When Ge2O(BO3)2 (C2) is calculated with AFQMC on cohesion (with the RPA's size correction), the E_coh (AFQMC) is 5.70 eV per atom and the correlation share of E_coh is 33 %.